DFT results

[r²SCAN+rVV10] P3121 GeO2(10-10) on monolayer MoSe2 (remark: this method missed its lab check): zero-frequency relative permittivity of the film in the normal direction = 6.47
[r²SCAN+rVV10] I41/amd HfSiO4(101) on phosphorene (remark: this method missed its lab check): zero-frequency relative permittivity of the film in the normal direction = 11.5